First-principles data

La6Ge2BiTe3 in C2/m by r²SCAN+rVV10 => formation energy relative to the convex hull 3 meV per atom, E_coh 5.17 eV/atom, total DOS at the Fermi energy 0.24 per eV per atom, Sommerfeld constant without mass enhancement 6.7 mJ/(mol K²), calculated density 6.50 g/cm^3, formation energy E_f calculated with spin–orbit coupling (SOC) -1.538 eV/atom
La8Rh3Ir in Cm by r²SCAN => formation energy relative to the convex hull 48 meV per atom, E_coh 5.16 eV/atom, total DOS at the Fermi energy 0.93 per eV per atom, Sommerfeld constant without mass enhancement 26.4 mJ/(mol K²), calculated density 7.02 g/cm^3, formation energy E_f calculated with spin–orbit coupling (SOC) -0.579 eV/atom
La3Y2 in P-3m1 by r²SCAN => formation energy relative to the convex hull 21 meV per atom, E_coh 3.99 eV/atom, total DOS at the Fermi energy 1.09 per eV per atom, Sommerfeld constant without mass enhancement 12.85 mJ/(mol K²), calculated density 5.50 g/cm^3
Ca6Pt2In in Immm by r²SCAN => formation energy relative to the convex hull 45 meV per atom, E_coh 3.59 eV/atom, total DOS at the Fermi energy 0.59 per eV per atom, Sommerfeld constant without mass enhancement 12.60 mJ/(mol K²), calculated density 4.76 g/cm^3, formation energy E_f calculated with spin–orbit coupling (SOC) -0.653 eV/atom
Zr2PdZn in I4/mmm by r²SCAN => formation energy relative to the convex hull 109 meV per atom, E_coh 4.63 eV/atom, total DOS at the Fermi energy 1.02 per eV per atom, Sommerfeld constant without mass enhancement 9.60 mJ/(mol K²), calculated density 8.05 g/cm^3
MgZr3Rh2 in P4mm by r²SCAN => formation energy relative to the convex hull 75 meV per atom, E_coh 5.46 eV/atom, total DOS at the Fermi energy 0.53 per eV per atom, Sommerfeld constant without mass enhancement 7.44 mJ/(mol K²), calculated density 7.39 g/cm^3
BaSr3Pd in Cmc21 by r²SCAN+rVV10 => formation energy relative to the convex hull 5 meV per atom, E_coh 2.77 eV/atom, total DOS at the Fermi energy 0.66 per eV per atom, Sommerfeld constant without mass enhancement 7.85 mJ/(mol K²), calculated density 3.57 g/cm^3
YMg5Pt2 in Immm by r²SCAN => formation energy relative to the convex hull 49 meV per atom, E_coh 3.65 eV/atom, total DOS at the Fermi energy 0.45 per eV per atom, Sommerfeld constant without mass enhancement 8.48 mJ/(mol K²), calculated density 5.99 g/cm^3, formation energy E_f calculated with spin–orbit coupling (SOC) -0.628 eV/atom